Computed values

Formula  Space group  Theory  Remark  Result
CsOH·3H2O  P21/c  r2SCAN+rVV10  -  volume of the conventional unit cell 488.2 Å³; number of atoms in the cell 48
sodium silver chloride Na2AgCl3  Immm, No. 71  HSE06  -  cell volume 267.9 Å³; number of formula units Z 2
titanium chromium phosphide TiCrP  P-62m, No. 189  r2SCAN  -  cell volume (9 atoms) 113.7 Å³
IrCuZnAl intermetallic  I-4m2, No. 119  r2SCAN  -  unit-cell volume 105.4 Å³; number of atoms in the cell 8
chromium arsenide Cr2As  P4/nmm, No. 129  r2SCAN  doubtful  unit cell volume (6 atoms) 89.93 Å³; volume per atom 14.99 Å³
magnesium yttrium silicide Mg2YSi2  P4/mmm, No. 123  mBEEF  -  cell volume 99.57 Å³; number of formula units Z 1
lead bismuth vanadium oxide Pb3BiV3O12  Cc, No. 9  PBEsol  -  unit-cell volume 1243 Å³; number of atoms in the cell 76; volume per atom 16.35 Å³
EuPO4  P21/c  B3LYP  -  conventional cell volume 292.3 Å³; number of atoms in the cell 24
tellurium disulfide (TeS2)  P-3m1, No. 164  optB86b-vdW  -  unit cell volume 72.99 Å³; number of formula units Z 1
Pd3MgIn2 intermetallic  P-3m1, No. 164  PET-OMAD-S (machine-learned potential)  -  unit cell volume (Z = 1) 99.61 Å³
LaPd2In intermetallic  R-3m, No. 166  TM  -  unit cell volume (hexagonal axes) 260.9 Å³; number of atoms in the cell 12
potassium iridium silver hydride K2IrAgH6  P-3m1, No. 164  r2SCAN  -  unit cell volume (Z = 1) 151.6 Å³; volume per atom 15.16 Å³
Ta2RuAl3 intermetallic  P6_3/mmc, No. 194  PBEsol  -  cell volume V 181.9 Å³; number of atoms in the cell 12; volume per atom 15.16 Å³
Nb5IrGa2 intermetallic  I4/mmm, No. 139  MACE-MPA-0 (machine-learned potential)  -  cell volume V (Z = 2) 271.8 Å³
Sr2ZnGa intermetallic  R3m, No. 160  r2SCAN  -  cell volume V (hexagonal axes, 12 atoms) 420.5 Å³
YGaO2S  P4mm, No. 99  SevenNet-l3i5+D3(BJ) (machine-learned potential)  -  unit cell volume 76.56 Å³; number of atoms in the cell 5
magnesium zinc telluride MgZn7Te8  Pm, No. 6  PBEsol  -  unit-cell volume 457.6 Å³; number of formula units Z 1
FrAtCl2  R-3m, No. 166  r2SCAN+rVV10  -  unit-cell volume (hexagonal axes) 439.1 Å³; number of formula units Z 3
TiGe2O6  C2, No. 5  SevenNet-l3i5+D3(BJ) (machine-learned potential)  -  volume of the conventional unit cell (18 atoms) 272.6 Å³
Ti4CN3  Pm-3m, No. 221  PBE  -  cell volume 77.74 Å³; number of formula units Z 1
Y2ZrO5  P-1  r2SCAN  -  cell volume V (Z = 4) 434.6 Å³
strontium calcium telluride SrCa2Te3  P-3m1, No. 164  PBEsol  -  cell volume V 197.1 Å³; number of formula units Z 1; volume per atom 32.85 Å³
Cs2PbCl6  Fm-3m  PBEsol  -  cell volume 1131 Å³; number of formula units Z 4; volume per atom 31.42 Å³
Zr4Zn6Al3Sn3 intermetallic  Fmmm, No. 69  r2SCAN  -  cell volume V 1143 Å³; number of atoms in the cell 64